We ran MACE-MPA-0 (machine-learned potential) on monoclinic La6In3PSe2 in C2/m and found that its G_H is 20.73 GPa, its E_VRH is 54.58 GPa, its Poisson's ratio (Hill) is 0.317, its longitudinal acoustic velocity (polycrystalline average) is 3.581 km/s, its shear sound speed (polycrystalline) is 1.855 km/s and its θ_D from the mean sound velocity is 196.0 K.
We ran r2SCAN+rVV10 and r2SCAN on rhombohedral KPt2Se3 in R-3m and found that its Froehlich coupling parameter of the electron polaron is 0.419, its e⁻ polaron binding energy is 6.2 meV, its polaron mass for electrons is 0.36 m_0, its hole Fröhlich coupling constant is 0.712, its binding energy E_pol of a hole polaron is 10 meV and its polaron-renormalised hole mass is 1.2 m_0.
When CsBe4P3 in P4/mmm (+2% uniaxial strain along [100]) is calculated with GW (G₀W₀@LDA), the theoretical VBM–CBM gap is 1.55 eV.
When Ga3N2As in P3m1 (-2% biaxial strain in the (10-10) plane) is calculated with DFT-HSE06, the cell volume per atom is 14.3 A^3/atom.
We ran DFT-r2SCAN on monoclinic Cu3GaAl2Se6 in C2 and found that its Al–Se nearest-neighbor distance is 2.40 Å, its Cu–Se nearest-neighbor distance is 2.41 Å and its Ga–Se nearest-neighbor distance is 2.43 Å.
When a (10-13)-oriented surface of trigonal TiBr2 in P-3m1 (Br-terminated, with Br, Ti and Br beneath) is calculated with r2SCAN+U+rVV10, the E_SS − E_V (filled surface states) is 0.16 eV and the mean in-plane tensile surface stress is 0.2 N/m.
We ran Boltzmann equation in r2SCAN+rVV10 on greenockite (CdS) and found that its relative coherence contribution to the lattice thermal conductivity at 300 K (BTE, r2SCAN) is 0.00 %, its ratio of largest to smallest principal lattice thermal conductivity at 300 K from the phonon Boltzmann equation at the r²SCAN level is 1.08, its minimum principal component of κ_ph(300 K) from the BTE at the r²SCAN level is 10.42 W/(m K), its average phonon broadening relative to mode frequency at 300 K from the BTE with the r2SCAN functional is 0.90 % and its mean phonon thermal conductivity κ_ph at 300 K calculated using r2SCAN with van der Waals corrections is 10.7 W/(m K). In the lab, it shows a thermal conductivity of 0.2 W/(cm K), or 20 W/(m K) (300 K).
We ran r2SCAN+rVV10 and r2SCAN on monoclinic C4H2N5O6Rb in Pc and found that its hole Fröhlich coupling constant is 8.32 and its effective LO phonon energy ħω_LO is 39 meV.
We ran r2SCAN+rVV10 with HSE06 band edges on N on Te's site in MgGeTe2 in R-3m (in the growth that favours it most) and found that its formation energy with the Fermi level at midgap is 1.93 eV.
We ran r2SCAN+rVV10 on PtSeS on WTe2 (remark: unreliable, as it has next to no gap) and found that its interlayer binding energy per unit area is 16.40 meV/Å^2, its vertical distance between the layers is 3.56 Å and its interfacial dipole step ΔV is 0.282 eV.
When V3MnRu4 in Pmmm is calculated with DFT-r2SCAN, the plasma energy is 3.00 eV, the root-mean-square Fermi velocity is 2.64 ×10⁵ m/s, the ρλ is 15.5 ×10⁻¹⁶ Ω m², the ħω_p,min is 1.87 eV, the largest principal value of ω_p is 3.49 eV and the ρλ along the most favorable axis is 11.3 ×10⁻¹⁶ Ω m².
We ran DFT-r2SCAN on orthorhombic Zr3WN6 in Cmc21 and found that its position of the strongest Raman peak is 931 cm-1, its integrated intensity of the strongest Raman line as a percentage of the total is 19, its scattering efficiency of the strongest Raman line is 1300 ×10⁻⁹ per cm per sr, its sum of the scattering efficiencies of all Raman lines is 7200 ×10⁻⁹ per cm per sr and its average high-frequency dielectric constant ε_∞ is 8.71.
When Co2Sn3Pb in Fmm2 is calculated with DFT-HSE06, the theoretical VBM–CBM gap is 0.00 eV.
We ran r2SCAN+DMFT at 600 K with a fixed double counting on rhombohedral K4MgTi3S8 in R-3m (double counting: fixed, bands: r2scan, kelvin: 600) and found that its relative DMFT spectral weight of the magnetic ions at the poorer gap edge (taken as 0 for no gap or a gap set by a wide band) is 0.00 %.
When orthorhombic Ca3ZnO4 in Pmn21 is calculated with DFT-r2SCAN (remark: signs depend on the cell's orientation), the Pockels coefficient r33 is -3.26 pm/V, the Pockels coefficient r13 is -0.31 pm/V, the Pockels coefficient r23 is -0.27 pm/V, the Pockels coefficient r42 is -0.07 pm/V and the Pockels coefficient r51 is -0.05 pm/V.
We ran r2SCAN+U on rhombohedral CaScTi(PO4)3 in R3c and found that its net magnetic moment μ is 0.00 μB per atom.
We ran r2SCAN+rVV10 on monoclinic RbTl2USe4 in P2/m and found that its electron effective mass along the b axis is 3.0 m_0 and its conduction-band effective mass along the bc-plane normal is 17 m_0.
We ran DFT (LDA) on C10H8BrP3O2 in P21/m and found that its CBM effective mass is 2.37 m_0.
We ran DFT-PBEsol on MnTiF6 in Fm-3m and found that its E_form is -3.02 eV/atom.
We ran DFT-r2SCAN on rhombohedral Mg2ScTi3S8 in R-3m and found that its cell volume per atom is 20.3 A^3/atom.
When monoclinic Ba6Sb2PBr3 in C2/m is calculated with r2SCAN+rVV10, the E_hull is 27 meV atom⁻¹, the cohesive energy E_c is 4.05 eV/atom, the density ρ is 4.62 g/cm^3 and the E_form (SOC) is -1.805 eV/atom.
When AgZrNO in P4/mmm (at 5 GPa) is calculated with DFT-r2SCAN, the cell volume per atom is 12.0 A^3/atom.
We ran OFR2 on Sc2PtPdGa2 in P-6m2 and found that its cell volume per atom is 16.8 A^3/atom.
We ran r2SCAN with spin–orbit coupling on huntite-type LaFe3(BO3)4 and found that its magnetocrystalline anisotropy K is -0.13 MJ/m³ and its E_MAE is -0.055 meV per magnetic atom.